Simulation summary

compound  symmetry  functional  result
Cr5Se6S2  P-3m1  DFT (r2SCAN)  unit cell volume 258.3 Å³; number of formula units Z 1
CaZn2O3  Immm  rigid-ion Morse (force field)  volume of the conventional unit cell (12 atoms) 133.4 Å³; volume per atom 11.12 Å³
Bi3AsS6  P21/m  DFT (r2SCAN)  unit cell volume 535.2 Å³; number of atoms in the cell 20
Mn3Cr5Fe3Si5  R3m  MACE-MPA-0 (machine-learned potential)  unit cell volume (hexagonal axes, 48 atoms) 539.7 Å³
CoFeO2(OH)2  Fdd2  r2SCAN+U  cell volume 517.8 Å³; number of formula units Z 8
copper(II) gallate (CuGa2O4)  I4_1/amd  r2SCAN+rVV10  conventional cell volume (28 atoms) 283.1 Å³; volume per atom 10.11 Å³
hexagonal pentaniobium trisilicide  -  PET-MAD-S 1.6 (machine-learned potential)  volume of the conventional unit cell 259.1 Å³; number of atoms in the cell 16
TiZrSn2Bi2  P4mm  r2SCAN+D3(BJ)-ATM  unit cell volume 142.5 Å³; number of atoms in the cell 6; volume per atom 23.75 Å³
indium sulphide (In2S3)  R-3m  PET-MAD-S 1.6+D3(BJ) (machine-learned potential)  conventional cell volume (hexagonal axes, 15 atoms) 363.0 Å³
Lu2Pt8GaSb  R3m  DFT (PBE)  unit cell volume (hexagonal axes, 36 atoms) 659.8 Å³
AlB2-type niobium diboride  P6/mmm  LAK  volume of the unit cell 28.63 Å³; number of formula units Z 1
TaSi2C3  P3m1  PET-OMat-S (machine-learned potential)  volume of the conventional unit cell (Z = 1) 70.47 Å³
LiHfZrN3  C2/m  PET-OMat-S (machine-learned potential)  cell volume (24 atoms) 282.8 Å³
Zn3CdIn2P2N8  P1  DFT (PBEsol)  unit cell volume 190.0 Å³; number of formula units Z 1; volume per atom 11.88 Å³
Ga2AlN2P  P3m1  PET-OMat-S (machine-learned potential)  volume of the conventional unit cell 84.50 Å³; number of atoms in the cell 6
Ru2NiSn3  Cmmm  hybrid DFT (HSE06)  conventional cell volume 221.7 Å³; number of formula units Z 2
RbNdO2  R-3m  mBEEF  unit cell volume (hexagonal axes) 225.8 Å³; number of formula units Z 3
Mg2Fe2Ge2N  C2/m  DFT (PBEsol)  unit cell volume (Z = 2) 197.0 Å³
silver indium disulfide (AgInS2)  P3m1  DFT (PBEsol)  volume of the conventional unit cell (Z = 1) 96.46 Å³
demicheleite-(Cl) (bismuth thiochloride)  Pnma  optB86b-vdW  cell volume V 308.0 Å³; number of formula units Z 4
MgZnSSe  P3m1  DFT (PBEsol)  cell volume 90.16 Å³; number of formula units Z 1
PtCu  P4mm  DFT-LDA  cell volume (6 atoms) 77.71 Å³; volume per atom 12.95 Å³
Li2BaSn  Pmmn  DFT (r2SCAN)  volume of the conventional unit cell 227.7 Å³; number of atoms in the cell 8
Pb2Sn2S3Se  R3m  DFT (r2SCAN)  volume of the unit cell (hexagonal axes) 635.6 Å³; number of atoms in the cell 24; volume per atom 26.48 Å³
Sc3AlN4  Cmmm  DFT (PBEsol)  cell volume V 167.9 Å³; number of formula units Z 2; volume per atom 10.49 Å³
Ti6AlSiC4  P-6m2  optB88-vdW  unit cell volume (12 atoms) 149.0 Å³; volume per atom 12.41 Å³
MoW2Ni3P3  Amm2  hybrid DFT (HSE06)  cell volume (Z = 2) 216.6 Å³
ZrTa2C  Cmmm  r2SCAN+rVV10  volume of the conventional unit cell 129.1 Å³; number of formula units Z 2
wurtzite cadmium(II) telluride  -  DFT (PBEsol)  unit-cell volume 137.5 Å³; number of atoms in the cell 4
Ba3Ga2O6  I4/mmm  DFT (r2SCAN)  volume of the unit cell (Z = 2) 340.5 Å³
Mg2SeTe  R3m  mBEEF  unit cell volume (hexagonal axes, 12 atoms) 357.6 Å³; volume per atom 29.80 Å³
Co2Ir3Al5  C2/m  hybrid DFT (HSE06)  unit cell volume (20 atoms) 251.3 Å³